DFT results

Formula  Space group  Method  Result
Y2Ni3PdP4  P-4m2  r2SCAN  Fermi-level DOS projected onto Y 4d orbitals (per eV per Y atom) 0.27; Fermi-level DOS projected onto Ni 3d orbitals (per eV per Ni atom) 0.40; Fermi-level DOS projected onto Pd 4d orbitals (per eV per Pd atom) 0.28; Fermi-level DOS projected onto P 3p orbitals (per eV per P atom) 0.23
Pt4Ag  Immm  r2SCAN  Fermi-level DOS projected onto Pt 5d orbitals (per eV per Pt atom) 1.37; Fermi-level DOS projected onto Ag 4d orbitals (per eV per Ag atom) 0.17
ZrPd3Au4  Immm  r2SCAN  Fermi-level DOS projected onto Zr 4d orbitals (per eV per Zr atom) 0.47; Fermi-level DOS projected onto Pd 4d orbitals (per eV per Pd atom) 0.15; Fermi-level DOS projected onto Au 5d orbitals (per eV per Au atom) 0.075
BaZr2Bi2  I4/mmm  r2SCAN+rVV10  Fermi-level DOS projected onto Ba 5d orbitals (per eV per Ba atom) 0.23; Fermi-level DOS projected onto Zr 4d orbitals (per eV per Zr atom) 1.13; Fermi-level DOS projected onto Bi 6s orbitals (per eV per Bi atom) 0.013; Fermi-level DOS projected onto Bi 6p orbitals (per eV per Bi atom) 0.094
TlGaSnSe3  Cmcm  r2SCAN+rVV10  Fermi-level DOS projected onto Se 4p orbitals (per eV per Se atom) 0.007
Ni2SnSb  P-6m2  r2SCAN  Fermi-level DOS projected onto Ni 3d orbitals (per eV per Ni atom) 0.55; Fermi-level DOS projected onto Sn 5s orbitals (per eV per Sn atom) 0.053; Fermi-level DOS projected onto Sn 5p orbitals (per eV per Sn atom) 0.27; Fermi-level DOS projected onto Sb 5s orbitals (per eV per Sb atom) 0.039; Fermi-level DOS projected onto Sb 5p orbitals (per eV per Sb atom) 0.39
Mg5Pd  P4/mmm  r2SCAN  Fermi-level DOS projected onto Pd 4d orbitals (per eV per Pd atom) 0.11
SrCo2Ga9  P6/mmm  r2SCAN  Fermi-level DOS projected onto Sr 4d orbitals (per eV per Sr atom) 0.13; Fermi-level DOS projected onto Co 3d orbitals (per eV per Co atom) 0.21; Fermi-level DOS projected onto Ga 4s orbitals (per eV per Ga atom) 0.016; Fermi-level DOS projected onto Ga 4p orbitals (per eV per Ga atom) 0.093
La2Fe2Si2C  C2/m  r2SCAN  Fermi-level DOS projected onto La 5d orbitals (per eV per La atom) 0.24; Fermi-level DOS projected onto La 4f orbitals (per eV per La atom) 0.035; Fermi-level DOS projected onto Fe 3d orbitals (per eV per Fe atom) 0.35; Fermi-level DOS projected onto Si 3p orbitals (per eV per Si atom) 0.10; Fermi-level DOS projected onto C 2p orbitals (per eV per C atom) 0.046
LaPtCuIn2  P4/nmm  r2SCAN  Fermi-level DOS projected onto La 5d orbitals (per eV per La atom) 1.18; Fermi-level DOS projected onto La 4f orbitals (per eV per La atom) 0.12; Fermi-level DOS projected onto Pt 5d orbitals (per eV per Pt atom) 0.33; Fermi-level DOS projected onto Cu 3d orbitals (per eV per Cu atom) 0.13; Fermi-level DOS projected onto In 5s orbitals (per eV per In atom) 0.062; Fermi-level DOS projected onto In 5p orbitals (per eV per In atom) 0.72
ZrMn6Ge5Sb  P-6m2  r2SCAN  Fermi-level DOS projected onto Zr 4d orbitals (per eV per Zr atom) 0.46; Fermi-level DOS projected onto Mn 3d orbitals (per eV per Mn atom) 0.49; Fermi-level DOS projected onto Ge 4s orbitals (per eV per Ge atom) 0.022; Fermi-level DOS projected onto Ge 4p orbitals (per eV per Ge atom) 0.10; Fermi-level DOS projected onto Sb 5s orbitals (per eV per Sb atom) 0.010; Fermi-level DOS projected onto Sb 5p orbitals (per eV per Sb atom) 0.27
Ag4Te2S  C2/m  r2SCAN  Fermi-level DOS projected onto Ag 4d orbitals (per eV per Ag atom) 0.038; Fermi-level DOS projected onto Te 5s orbitals (per eV per Te atom) 0.015; Fermi-level DOS projected onto Te 5p orbitals (per eV per Te atom) 0.34; Fermi-level DOS projected onto S 3p orbitals (per eV per S atom) 0.12
Sr2TaPt7P3  I-4m2  r2SCAN  Fermi-level DOS projected onto Sr 4d orbitals (per eV per Sr atom) 0.24; Fermi-level DOS projected onto Ta 5d orbitals (per eV per Ta atom) 1.06; Fermi-level DOS projected onto Pt 5d orbitals (per eV per Pt atom) 0.37; Fermi-level DOS projected onto P 3p orbitals (per eV per P atom) 0.33
BaSrPtZn  R3m  r2SCAN+rVV10  Fermi-level DOS projected onto Ba 5d orbitals (per eV per Ba atom) 0.60; Fermi-level DOS projected onto Sr 4d orbitals (per eV per Sr atom) 0.52; Fermi-level DOS projected onto Pt 5d orbitals (per eV per Pt atom) 0.15; Fermi-level DOS projected onto Zn 3d orbitals (per eV per Zn atom) 0.006
TaCoNi4  F-43m  r2SCAN  Fermi-level DOS projected onto Ta 5d orbitals (per eV per Ta atom) 0.49; Fermi-level DOS projected onto Co 3d orbitals (per eV per Co atom) 0.44; Fermi-level DOS projected onto Ni 3d orbitals (per eV per Ni atom) 0.41
LaCe2Cu2Al7  R-3m  r2SCAN  Fermi-level DOS projected onto La 5d orbitals (per eV per La atom) 0.70; Fermi-level DOS projected onto La 4f orbitals (per eV per La atom) 0.073; Fermi-level DOS projected onto Ce 5d orbitals (per eV per Ce atom) 0.63; Fermi-level DOS projected onto Ce 4f orbitals (per eV per Ce atom) 1.54; Fermi-level DOS projected onto Cu 3d orbitals (per eV per Cu atom) 0.061; Fermi-level DOS projected onto Al 3p orbitals (per eV per Al atom) 0.24